Calculations on HgCl₂ (Pnma) with rev-vdW-DF2 yield a unit cell volume (12 atoms) of 329.3 Å³.
Calculations on Ca4SnS5 (I4/mmm) with r²SCAN+rVV10 yield a unit-cell volume of 463.2 Å³ and a number of formula units Z of 2.
With EAM (force field), we obtain for Mo₃W₄ (C2/m) a unit-cell volume (Z = 2) of 222.1 Å³.
With MACE-MPA-0 (machine-learned potential), we obtain for Mg2Cu3S4Te (R3m) a volume of the unit cell (hexagonal axes, 30 atoms) of 653.5 Å³ and a volume per atom of 21.78 Å³.
Calculations on Gd3ZrAs4 (Pm-3m) with DFT-r2SCAN yield a unit cell volume (8 atoms) of 191.4 Å³.
Calculations on cubic perovskite TiCaO₃ with rigid-ion Morse (force field) yield a volume of the conventional unit cell of 56.97 Å³ and a number of atoms in the cell of 5.
With DFT-PBE, we obtain for Sc₂EuGe₂ (I4/mmm) a unit cell volume (10 atoms) of 237.5 Å³ and a volume per atom of 23.75 Å³.
With DFT-r2SCAN, we obtain for Al₁₂Ru₃Fe (Amm2) a volume of the unit cell (Z = 2) of 535.1 Å³ and a volume per atom of 16.72 Å³.
Calculations on Pt3Ni2In (P4/mmm) with DFT-r2SCAN yield a volume of the unit cell (6 atoms) of 86.92 Å³ and a volume per atom of 14.49 Å³.
With DFT-PBEsol, we obtain for Zn6S2SeTe3 (P3m1) a volume of the unit cell of 287.1 Å³ and a number of atoms in the cell of 12.
Calculations on LaB₃N (I4/mmm) with DFT-r2SCAN yield a cell volume (20 atoms) of 238.8 Å³.
Calculations on PbAt₂ (R3̄m) with r²SCAN+rVV10 yield a unit cell volume (hexagonal axes, Z = 3) of 402.8 Å³ and a volume per atom of 44.76 Å³.
Calculations on ZnGdCsTe₃ (Cmcm) with optB88-vdW yield a volume of the conventional unit cell of 876.0 Å³, a number of atoms in the cell of 24 and a volume per atom of 36.50 Å³.
Calculations on Fr₈Br₄Cl₃ (C2/m) with r²SCAN+rVV10 yield a volume of the conventional unit cell of 1524 Å³, a number of atoms in the cell of 30 and a volume per atom of 50.79 Å³.
With DFT-r2SCAN, we obtain for TiTa2W (Fm-3m) a conventional cell volume of 273.8 Å³ and a number of formula units Z of 4.
With HISS+SOC, we obtain for Mg₂SnTl₂Te₄ (C2/m) a volume of the unit cell (Z = 2) of 604.9 Å³.
With PET-OMat-S (machine-learned potential), we obtain for TiWSiGe₃ (C2) a unit-cell volume (12 atoms) of 182.9 Å³.
Calculations on Sn₃SSe₅ (P31m) with r²SCAN+D3(BJ) yield a conventional cell volume (9 atoms) of 231.9 Å³.
Calculations on Cu₂PtFe (P4mm) with PET-OMat-S (machine-learned potential) yield a unit cell volume (Z = 1) of 51.72 Å³.
With MS0, we obtain for AlAg₃ (P6₃/mmc) a volume of the unit cell (Z = 2) of 130.2 Å³ and a volume per atom of 16.28 Å³.
With DFT-r2SCAN, we obtain for Pd₃NiCr (C2/c) a unit cell volume (20 atoms) of 280.6 Å³.
With DFT-r2SCAN, we obtain for TaPbS₂ (P6̄m2) a conventional cell volume of 83.48 Å³ and a number of formula units Z of 1.
With DFT-r2SCAN, we obtain for Pr2Ga (P63/mmc) a unit cell volume of 171.5 Å³ and a number of formula units Z of 2.
Calculations on InHg₂AgSe₄ (I4̄2m) with DFT (LDA) yield a conventional cell volume of 438.4 Å³ and a number of formula units Z of 2.